Compound; Symmetry; Method; Result
Cu2Si; P-62m; PBEsol; "volume of the conventional unit cell 107.4 Å³; number of atoms in the cell 9"
H5NI2; Imm2; PBEsol+D3(BJ); "volume of the conventional unit cell (16 atoms) 283.0 Å³; volume per atom 17.69 Å³"
CsK3Se2; Pmc21; r²SCAN+rVV10; "volume of the conventional unit cell (12 atoms) 426.4 Å³; volume per atom 35.53 Å³"
HgGe4S5; I4/mmm, no. 139; PET-OMat-S (machine-learned potential); volume of the conventional unit cell (20 atoms) 425.2 Å³
Ga3Sn; I4/mmm; r²SCAN; volume of the conventional unit cell (8 atoms) 165.3 Å³
AcLuTe3; Cmcm; PET-MAD-S 1.6 (machine-learned potential); "volume of the conventional unit cell (Z = 4) 693.4 Å³; volume per atom 34.67 Å³"
Ni2NbSn; Fm-3m, no. 225; LDA; "volume of the conventional unit cell (16 atoms) 223.0 Å³; volume per atom 13.94 Å³"
YInTe2; Amm2, no. 38; LDA; "volume of the conventional unit cell 216.0 Å³; number of atoms in the cell 8"
2H-AgCoO2; -; PBEsol; "volume of the conventional unit cell 85.68 Å³; number of formula units Z 2; volume per atom 10.71 Å³"
HfGe2TiO8; Cmm2, no. 35; r²SCAN; "volume of the conventional unit cell 249.3 Å³; number of formula units Z 2"
BaCuZnAl; R3m, no. 160; r²SCAN; "volume of the conventional unit cell (hexagonal axes, 12 atoms) 288.2 Å³; volume per atom 24.02 Å³"
xenotime YPO4; -; r²SCAN+rVV10; "volume of the conventional unit cell 284.6 Å³; number of atoms in the cell 24"
Ni3ZnAl2; P4/mmm, no. 123; MACE-MPA-0 (machine-learned potential); "volume of the conventional unit cell 72.33 Å³; number of atoms in the cell 6; volume per atom 12.05 Å³"
Nd2MgSnO6; P21/c; r²SCAN; "volume of the conventional unit cell 253.0 Å³; number of atoms in the cell 20"
TiTa2Mo3; P4/mmm, no. 123; PBEsol; volume of the conventional unit cell (6 atoms) 96.04 Å³
InAsO3; R3m, no. 160; HSE06; "volume of the conventional unit cell (hexagonal axes) 234.0 Å³; number of atoms in the cell 15"